Computed values

Within r²SCAN+D3(BJ), TaWMo2S8 in P3m1 ((0001) biaxial strain, ε_∥ = +1.5%, ε_⊥ = 0) is found to have an average nearest-neighbor distance of 2.430 Å, a minimum distance from S to its nearest neighbors of 2.421 Å and a d_max from S to its first coordination shell of 2.450 Å.

Within HSE06 hybrid DFT, ZnBiAsO5 in P-1 (fixed MnBiAsO5 cell) is found to have an average nearest-neighbor distance of 1.833 Å and a ⟨d⟩ from the Zn site to its 6 NNs of 2.166 Å.

Within r2SCAN meta-GGA, a (100) slab of TlSe-type InGaSe2 (4.1 Å thick film) is found to have an average nearest-neighbor distance of 2.574 Å, a slab thickness between the outermost nuclei of 2.578 Å and a shortest interatomic contact of 2.420 Å.

Within HSE06 hybrid DFT, MgHg2ZnSe4 in R3m (fixed MgHg2ZnS4 cell) is found to have an average nearest-neighbor distance of 2.448 Å and a ⟨d⟩ from the Se site to its 4 NNs of 2.487 Å.

The (110) surface of K2NaZnF6 in Fm-3m (8.8 Å film) was studied in r2SCAN meta-GGA, where its average nearest-neighbor distance equals 2.122 Å, its slab thickness between the outermost nuclei equals 8.215 Å and its shortest interatomic contact equals 1.876 Å.

Within HSE06 hybrid DFT, Mg2Cd4Se2S3Te in Cm (sheared by +5.4% between the [100] and [010] axes) is found to have an average nearest-neighbor distance of 2.546 Å, a minimum distance from Se to its nearest neighbors of 2.584 Å and a d_max from Se to its first coordination shell of 2.680 Å.

BaCuTiH6 in F-43m (+1% uniaxial strain along [111], other dimensions held) was studied in DFT (PBEsol), where its average nearest-neighbor distance equals 1.945 Å, its minimum distance from H to its nearest neighbors equals 1.836 Å and its d_max from H to its first coordination shell equals 1.959 Å.

Within r2SCAN meta-GGA, a (11-20) slab of PdNi5 in P-6m2 (5.1 Å thick film) is found to have an average nearest-neighbor distance of 2.386 Å, a slab thickness between the outermost nuclei of 4.297 Å and a shortest interatomic contact of 2.327 Å.

CaGa2O4 in Cmcm (fixed CaIn2O4 cell) was studied in r2SCAN meta-GGA, where its average nearest-neighbor distance equals 2.117 Å and its ⟨d⟩ from the Ga site to its 6 NNs equals 2.150 Å.

Sr2CdAsSb in Cmc21 ((010) biaxial strain, ε_∥ = +1.5%, ε_⊥ = 0) was studied in HSE06 hybrid DFT, where its average nearest-neighbor distance equals 2.957 Å, its minimum distance from Cd to its nearest neighbors equals 2.765 Å and its d_max from Cd to its first coordination shell equals 3.017 Å.

A (010) slab of InGa2As2Sb in Cm (8.4 Å thick film) was studied in HSE06 hybrid DFT, where its average nearest-neighbor distance equals 2.513 Å, its slab thickness between the outermost nuclei equals 7.097 Å and its shortest interatomic contact equals 2.431 Å.

Within r²SCAN+rVV10, ScGe2SbTe5 in P3m1 ((0001) biaxial strain, ε_∥ = +2%, ε_⊥ = 0) is found to have an average nearest-neighbor distance of 2.952 Å, a minimum distance from Sc to its nearest neighbors of 2.896 Å and a d_max from Sc to its first coordination shell of 3.065 Å.